Calculated properties

| Crystal | Space group | Theory | Unit cell volume (hexagonal axes, 39 atoms) [Å³] |
|---|---|---|---|
| strontium orthovanadate | No. 166 | r²SCAN | 548.3 |